Calculated properties

Q: What does DFT (r2SCAN) give for CsNaH₂I₄ (I422, no. 97)?
A: The volume of the conventional unit cell (16 atoms) is 601.8 Å³.